Calculated properties

Task: estimate the GGA-PBEsol result for InAl4Sb5 (Imm2).
Answer: unit cell volume 603.1 Å³ and number of formula units Z 2

Q: What does PET-OMat-S (machine-learned potential) give for Ta2Al3Sn (Fmmm)?
A: The unit cell volume is 532.6 Å³ and the number of formula units Z is 4.

Q: What does r²SCAN give for CsHf8Ta8C8P4Se8 (P-6m2)?
A: The unit cell volume (Z = 1) is 703.4 Å³.

Q: What does GGA-PBEsol give for YSc4GaN6 (P4mm)?
A: The unit cell volume (Z = 1) is 139.1 Å³ and the volume per atom is 11.59 Å³.

Task: estimate the r²SCAN result for ScPb2TaO6 (P4/mcc).
Answer: unit cell volume 269.0 Å³ and number of atoms in the cell 20

Task: estimate the r²SCAN result for Al2LaPtGa (I4mm).
Answer: unit cell volume (Z = 2) 200.9 Å³

Q: What does GGA-PBE give for alpha-GaPO4 (P3121)?
A: The unit cell volume (Z = 3) is 244.7 Å³.

Task: estimate the GGA-PBE result for B3 AlP.
Answer: unit cell volume 167.5 Å³, number of formula units Z 4 and volume per atom 20.93 Å³

Q: What does r²SCAN give for Zr2Co2Al (Cmmm)?
A: The unit cell volume is 166.0 Å³ and the number of atoms in the cell is 10.

Task: estimate the HSE06 result for Hf4Ta3NbN4 (I4mm).
Answer: unit cell volume 338.1 Å³ and number of atoms in the cell 24

Q: What does r2SCAN+rVV10 give for NbSe (P21/m)?
A: The unit cell volume (Z = 40) is 1701 Å³.

Q: What does GGA-PBE give for η-Hf3N2?
A: The unit cell volume (hexagonal axes, Z = 3) is 210.3 Å³ and the volume per atom is 14.02 Å³.

Task: estimate the GGA-PBE result for SnGe3 (P-4m2).
Answer: unit cell volume 107.6 Å³ and number of formula units Z 1

Task: estimate the GGA-PBEsol result for La2AlSi (P21/m).
Answer: unit cell volume (Z = 2) 211.2 Å³

Task: estimate the SevenNet-l3i5 (machine-learned potential) result for Pb4Sn2Sb2O13 (Imm2).
Answer: unit cell volume (Z = 2) 619.7 Å³

Q: What does r2SCAN+rVV10 give for Ag3AuIn2Ga2Te8 (P-4)?
A: The unit cell volume (Z = 1) is 505.6 Å³.